DyAsS [Pnma] / r²SCAN + SOC (remark: The undoped crystal's own electrons and holes change the coefficient by 10 μV/K or more up to 10¹⁹ per cm³ at 300 K, up to 10¹⁹ at 600 K and up to 10²⁰ at 900 K, and the second set's often at heavier doping and lower temperature too. Those values, of which some even have their sign reversed, hang on the gap, and on giving electrons and holes the same relaxation time. r2SCAN usually makes a gap too narrow. In the DFT code and without spin-orbit coupling, HSE06 gives these bands a gap of 0.03 eV) / thermopower S (undoped, T = 300 K) -92 uV/K / thermopower S (undoped, T = 600 K) -75 uV/K / thermopower S (undoped, T = 900 K) -72 uV/K
As2SeS2 [P21/c] / HSE06 + SOC / thermopower S (undoped, best-conducting direction, 900 K) -667 uV/K
MgCd4Te5 [I-4m2] / HSE06 + SOC / thermopower S (undoped, T = 900 K) -607 uV/K
Rb2TeSe4 [C2/m] / r²SCAN + SOC (remark: The undoped crystal's own electrons and holes change the coefficient by 10 μV/K or more up to 10¹⁸ per cm³ at 900 K, and the second set's often at heavier doping and lower temperature too. Those values hang on the gap, and on giving electrons and holes the same relaxation time. r2SCAN usually makes a gap too narrow. HSE06 gives these bands a gap of 1.62 eV) / thermopower S (undoped, best-conducting direction, 600 K) -785 uV/K / thermopower S (undoped, best-conducting direction, 900 K) -598 uV/K / zero-doping Seebeck coefficient at 600 K in the second most conductive principal direction 839 uV/K / zero-doping Seebeck coefficient at 900 K in the second most conductive principal direction 567 uV/K / S (undoped, third-best conducting axis, 600 K) 372 uV/K / S (undoped, third-best conducting axis, 900 K) 240 uV/K